Calculated properties

Crystal; Theory; Unit-cell volume [Å³]; Number of formula units Z
D022 TaAl₃; DFT (PBEsol); 124.8; 2